Simulation summary

monoclinic InIr2Sr8 (space group #12); DFT-r2SCAN; cell volume: 800.4 Å³; number of atoms in the cell: 22
tetragonal IrNi2Co (space group #119); DFT-r2SCAN; cell volume (Z = 2): 94.16 Å³; volume per atom: 11.77 Å³
orthorhombic Hg4STe3 (space group #25); DFT-PBEsol; cell volume (8 atoms): 256.1 Å³
tetragonal Sn2Co4ScGe4 (space group #121); r2SCAN+rVV10; cell volume: 346.1 Å³; number of formula units Z: 2